We ran HSE06 on C replacing Al neighboring Hf replacing Al (CAl–HfAl) in corundum (aluminium oxide) and found that its pairing energy for Fermi level at the valence band maximum (energy cost of separating the pair) is -0.14 eV and its pairing energy for Fermi level in the middle of the gap (energy cost of separating the pair) is 0.72 eV.

We ran PBE0 on C replacing O neighboring Ti replacing Hf (CO–TiHf) in baddeleyite-type hafnium dioxide (remark: C_O–Ti_Hf(+6) may not be converged; the host may rearrange around C_O(+6); C_O(+6) may not be converged) and found that its pairing energy for (C_{O}-Ti_{Hf})•••••• formed from C_{O}•••••• + Ti_{Hf}× (energy cost of separating the pair) is 0.86 eV.

We ran r2SCAN on W replacing In neighboring the H interstitial (W_{In}–Hᵢ) in monoclinic indium gallium zinc oxide (InGaZnO₄) (P2/m, monoclinic) (ordered alloy structure) and found that its pairing energy for (W_{In}-Hᵢ)••• formed from W_{In}•• + Hᵢ• (energy cost of separating the pair) is -0.43 eV and its pairing energy for (W_{In}-Hᵢ)•• formed from W_{In}• + Hᵢ• (energy cost of separating the pair) is -0.20 eV.

We ran r2SCAN on Ge replacing Zr neighboring a vacancy on the Zr sublattice (GeZr–VZr) in m-zirconium oxide (remark: the host may rearrange around Ge_Zr–v_Zr(-2); the host may rearrange around v_Zr(-2); v_Zr can rearrange into a lower defect) and found that its pairing energy for (Ge_{Zr}-V_{Zr})′′ formed from Ge_{Zr}× + V_{Zr}′′ (energy cost of separating the pair) is 0.90 eV.

When Zn at a substitutional site neighboring the Si self-interstitial (Zn_{Si}–Siᵢ) in elemental silicon (Si) is calculated with HSE06 (remark: Zn_Si–Si_i(0) has rearranged away from the named sites), the pairing energy for (Zn_{Si}-Siᵢ)× formed from Zn_{Si}′′ + Siᵢ•• (energy cost of separating the pair) is 3.53 eV.

When O on F's site next to interstitial F in CaF2 (Fm-3m) is calculated with PBE0 (remark: O_F–F_i(-2) is lower with its parts further apart), the pairing energy for (O_{F}-Fᵢ)′′ formed from O_{F}′ + Fᵢ′ (energy cost of separating the pair) is -0.44 eV.

We ran HSE06 on Hf on Si's site next to N on O's site in alpha-quartz SiO2 (P3221) (remark: the host may rearrange around Hf_Si–N_O(+4); Hf_Si–N_O(+4) may not be converged) and found that its pairing energy for Fermi level at the valence band maximum (energy cost of separating the pair) is 1.84 eV.

We ran PBE0 on a vacancy on the O sublattice neighboring the H interstitial (V_{O}–Hᵢ) in rutile germanium oxide (remark: the atom fills the vacancy) and found that its pairing energy for (V_{O}-Hᵢ)• formed from V_{O}× + Hᵢ• (energy cost of separating the pair) is 1.32 eV.

We ran HSE06 on O on S's site next to O on S's site in 2H-MoS2 (P63/mmc) and found that its pairing energy for (O_{S}-O_{S})× formed from O_{S}× + O_{S}× (energy cost of separating the pair) is 0.23 eV.

When Si replacing In neighboring a vacancy on the In sublattice (SiIn–VIn) in indium monophosphide (InP) is calculated with HSE06 (remark: Si_In–v_In can rearrange into a lower defect; v_In(0) can rearrange into a lower defect; the host may rearrange around v_In(0); v_In can rearrange into a lower defect), the pairing energy for neutral pair from neutral constituents (energy cost of separating the pair) is 1.26 eV.

We ran HSE06 on B replacing Si neighboring a Si-on-N antisite (BSi–SiN) in beta-trisilicon tetranitride (remark: B_Si–Si_N(0) can rearrange into a lower defect; B_Si–Si_N can rearrange into a lower defect) and found that its pairing energy for Fermi level in the middle of the gap (energy cost of separating the pair) is 1.72 eV and its pairing energy for neutral pair from neutral constituents (energy cost of separating the pair) is 4.59 eV.